{"formula": "Y4SnTe3", "sg": "Cmmm, #65", "case": "wavelength: 300, thickness: 10", "xc": "r2SCAN", "b* color value (+ yellow, − blue)": 1, "chroma √(a*² + b*²)": 2, "solar-weighted absorptance of a planar surface [%]": 57, "visible light transmittance of a film 10 nm thick [%]": 46, "energy width of the hyperbolic regime [eV]": 0.00, "reflectance difference between polarizations at 300 nm [points]": 1}